compound	space group	functional	result
LiInHf2O6	R3	DFT-PBEsol	cell volume V (hexagonal axes, 30 atoms) 361.4 Å³
La4SbP2Se	P2/m, No. 10	DFT-HSE06	cell volume V 235.5 Å³; number of atoms in the cell 8
Lu2Co15Ru2	Cm	DFT-r2SCAN	cell volume V (38 atoms) 483.7 Å³; volume per atom 12.73 Å³
SrMn2AsF3	I-4m2, No. 119	DFT-r2SCAN	cell volume V 463.1 Å³; number of formula units Z 4; volume per atom 16.54 Å³
NaBeSb	P4/nmm	DFT-HSE06	cell volume V 127.3 Å³; number of formula units Z 2; volume per atom 21.22 Å³
RbOs2O6 β-pyrochlore	-	MS2	cell volume V 1034 Å³; number of formula units Z 8
CaYAg2Ga4	Amm2, No. 38	DFT-PBEsol	cell volume V (Z = 2) 304.6 Å³; volume per atom 19.04 Å³
RuNiCu4	P4/mmm, No. 123	DFT-HSE06	cell volume V (6 atoms) 71.50 Å³
In2GaSb2Bi	Imm2, No. 44	DFT (LDA)	cell volume V 396.9 Å³; number of formula units Z 2
CuGaSeTe	P4/mmm, No. 123	DFT-PBE	cell volume V (4 atoms) 83.84 Å³
ZrNb2Pt	Ama2, No. 40	PET-MAD-S 1.6 (machine-learned potential)	cell volume V (Z = 4) 290.9 Å³; volume per atom 18.18 Å³
Th2CuC2	I4/mmm, No. 139	DFT-r2SCAN	cell volume V (10 atoms) 179.5 Å³
Ca23ZnTi4O32	Cmmm	r2SCANh	cell volume V 1645 Å³; number of atoms in the cell 120
Sc4FePd3	P4/mmm, No. 123	DFT-r2SCAN	cell volume V 139.8 Å³; number of formula units Z 1
Y8C3I9	C2/m, No. 12	DFT (LDA)	cell volume V (40 atoms) 1069 Å³
CeIr2B2	Fddd	DFT-r2SCAN	cell volume V (Z = 8) 602.4 Å³; volume per atom 15.06 Å³